{"formula": "KRhTeO6", "sg": "P312", "xc": "r2SCAN", "energy separation to the next valence band of the same spin [eV]": 0.35}